Calculated properties

TiCuGaSi (P4/nmm) by r2SCAN -> real part of the dielectric function at 633 nm 4.3, Im(ε) at 633 nm 16
ZrTiSe4 (P2/m) by rev-vdW-DF2 -> E_form -1.2 eV atom⁻¹
CaAgZn (Imm2) by r2SCAN -> resistivity × MFP, worst axis 17.8 ×10⁻¹⁶ Ω m²
RhCuF6 (Cm) by r2SCAN+rVV10 -> E_form -1.7 eV atom⁻¹
Ba2Sr4As3O2 (I4/mmm) by r2SCAN+rVV10 -> volume-normalized absorption cross section of a small nanosphere in water (400–700 nm) 4.2 μm²/μm³, volume-normalized absorption cross section of a small nanosphere in water (700–1350 nm) 6.9 μm²/μm³
LiCuO (I4/mmm), interstitial O, in the growth that favours it most by r2SCAN with HSE06 band edges -> defect formation energy with EF halfway between the VBM and CBM 1.09 eV
La2Mn2O7 (Fd-3m) by r2SCAN+U -> elastic stiffness C11 278 GPa, elastic stiffness C12 126 GPa, elastic stiffness C44 105 GPa
P4/mmm NbRu(101) on Pnma GeS(100) by r2SCAN+rVV10 -> shortest nearest-neighbour distance across the interface 2.45 Å, interface dipole (ID) 0.28 eV
AcRhAsO(102) slab (P4/nmm) by r2SCAN (remark: on (102), next to Rh) -> r2SCAN H2* dissociation barrier 0.26 eV, ETS for H2 dissociation in r2SCAN 0.16 eV, adsorption energy ΔE_ads of H2 dissociated into neighboring fragments, calculated with r2SCAN 0.13 eV
Mn2Al4Si5O18 (Cccm), temp. 300 K by r2SCAN+U -> lattice thermal conductivity κL 5.1 W/mK, isotopically pure κph 5.1 W/mK, κ_lat (grain size 100 nm) 3.4 W/mK, lattice contribution to the thermal diffusivity 2.7 mm²/s, constant-volume heat capacity 1.91 MJ/(m³ K), anharmonic phonon line width in % of frequency (heat-capacity-weighted average) 1.6
InAl3P4 (Pmm2) by HSE06 -> softest optical mode frequency at q = 0 (negative if unstable) 85.95 cm^-1
Ag4TiSe4 (I-42m) by HSE06 -> electronic dielectric constant 7.03, n 2.65, refractive index anisotropy (Δn) 0.060, normal-incidence reflectivity from ε∞ 0.205, αe 34.8 Å³ per formula unit